TiVB4 in #71 | HISS | volume of the unit cell: 94.49 Å³ | number of formula units Z: 2
Mg2CdAs2 in #142 | r2SCAN | volume of the unit cell: 3894 Å³ | number of formula units Z: 32
Hg5MgSe2Te4 in #156 | MACE-MPA-0 (machine-learned potential) | volume of the unit cell (Z = 1): 416.4 Å³
GeCSi2O8 in #143 | PET-OMAD-S (machine-learned potential) | volume of the unit cell: 164.5 Å³ | number of formula units Z: 1
NbMnCoGa in F-43m | MACE-MPA-0 (machine-learned potential) | volume of the unit cell: 215.8 Å³ | number of formula units Z: 4 | volume per atom: 13.49 Å³
BaBiO2I in #107 | PBEsol | volume of the unit cell (Z = 2): 237.4 Å³
SrLu2O4 (strontium lutetium oxide) in #227 | PET-OMat-S+D3(BJ) (machine-learned potential) | volume of the unit cell (56 atoms): 874.6 Å³
HfZr4C4O in #139 | N12 | volume of the unit cell: 245.4 Å³ | number of atoms in the cell: 20 | volume per atom: 12.27 Å³
D019 trititanium aluminide | PET-MAD-S 1.6 (machine-learned potential) | volume of the unit cell: 133.4 Å³ | number of atoms in the cell: 8
WPtCu in #187 | r2SCAN | volume of the unit cell (3 atoms): 42.26 Å³
HfCr2In in P4/mmm | PBEsol (remark: not the ground state) | volume of the unit cell (Z = 1): 65.35 Å³ | volume per atom: 16.34 Å³
NbFeGe in #62 | PBEsol | volume of the unit cell (12 atoms): 166.3 Å³
Be3Bi2P4 in #18 | r2SCAN+rVV10 | volume of the unit cell (Z = 2): 361.4 Å³
Au4GaPb in #146 | PBEsol | volume of the unit cell (hexagonal axes): 350.6 Å³ | number of atoms in the cell: 18 | volume per atom: 19.48 Å³
Ba5Hf4TaN10 in P4/n | r2SCAN+rVV10 | volume of the unit cell: 700.0 Å³ | number of formula units Z: 2
Cs2PtF6 (cesium hexafluoroplatinate(IV)) in #225 | LDA | volume of the unit cell: 649.8 Å³ | number of formula units Z: 4